| crystal | symmetry | theory | remark | result |
|---|---|---|---|---|
| trigonal ordered Cd0.5Zn0.5S | P3m1, #156 | DFT (LDA) | - | unit cell volume 86.19 Å³; number of atoms in the cell 4; volume per atom 21.55 Å³ |
| tetragonal ScAgGe2 | P4/nmm, #129 | DFT-r2SCAN | - | cell volume (Z = 2) 144.8 Å³ |
| LiH | Fm-3m | MACE-MPA-0+D3(BJ) (machine-learned potential) | - | cell volume V 59.35 Å³; number of formula units Z 4 |
| cuprite Cu2O | - | PET-OMat-S+D3(BJ) (machine-learned potential) | - | unit-cell volume 75.94 Å³; number of atoms in the cell 6 |
| monoclinic CdAlGeAs3 | C2, #5 | r2SCAN+rVV10 | - | unit-cell volume (Z = 24) 3479 Å³; volume per atom 24.16 Å³ |
| ThCr2Si2-type GdIr2Si2 | - | DFT-PBEsol | not the ground state | unit cell volume (Z = 2) 163.0 Å³ |
| L21 Ni2MnAl | - | r2SCAN+rVV10 | - | cell volume V (Z = 4) 189.9 Å³ |
| hexagonal ZrBi | P6_3/mmc, #194 | DFT-r2SCAN | - | conventional cell volume 214.5 Å³; number of formula units Z 4; volume per atom 26.81 Å³ |
| trigonal ordered Si0.5Ge0.5 | P-3m1, #164 | DFT-PBE | - | cell volume V 88.25 Å³; number of atoms in the cell 4 |
| tetragonal WS3 | P4/nmm, #129 | GFN1-xTB (tight binding) | doubtful: it relaxed to a cell whose proportions differ from the given one's by over 8% | conventional cell volume (Z = 2) 214.4 Å³ |
| Sn2(SO4)3 | P-1 | DFT-r2SCAN | - | volume of the unit cell 464.8 Å³; number of atoms in the cell 34 |
| monoclinic Ti2NbC | C2/m, #12 | DFT-r2SCAN | - | unit cell volume 114.3 Å³; number of formula units Z 2 |
| monoclinic SrY4Pt4 | C2/m, #12 | DFT-PBEsol | - | unit cell volume 446.0 Å³; number of atoms in the cell 18 |
| monoclinic Ag2AuTeSe3Br | Cm, #8 | PET-OMat-S (machine-learned potential) | - | conventional cell volume (Z = 2) 467.5 Å³; volume per atom 29.22 Å³ |
| monoclinic InSbS3 | C2/m, #12 | rVV10 | - | unit-cell volume (20 atoms) 506.2 Å³ |
| orthorhombic AuSi6F5 | Cmcm, #63 | rev-vdW-DF2 | - | cell volume 1067 Å³; number of atoms in the cell 48; volume per atom 22.22 Å³ |
| cubic NiSi | Fm-3m, #225 | RPBE | - | unit cell volume 110.1 Å³; number of formula units Z 4 |
| phenacite-type Ge3N4 | - | PET-OMAD-S (machine-learned potential) | - | cell volume V (Z = 2) 173.1 Å³; volume per atom 12.37 Å³ |
| monoclinic Na5BiO5 | C2/m, #12 | SevenNet-0 (machine-learned potential) | - | unit cell volume 317.6 Å³; number of formula units Z 2 |
| ZrCoSi | Cmcm | r2SCAN+rVV10 | - | conventional cell volume (12 atoms) 174.4 Å³ |
| Sr2CaF6 | I4/mmm | r2SCAN+rVV10 | - | conventional cell volume 270.9 Å³; number of atoms in the cell 18 |
| hexagonal GaS | - | r2SCAN+D3(BJ) | - | unit cell volume (Z = 4) 171.7 Å³; volume per atom 21.47 Å³ |
| AlGaN2 | P-4m2 | DFT-PBEsol | - | unit-cell volume 87.33 Å³; number of atoms in the cell 8 |
| tetragonal Na5CuO2S | P4/mmm, #123 | DFT-PBE | - | volume of the conventional unit cell (9 atoms) 172.1 Å³; volume per atom 19.12 Å³ |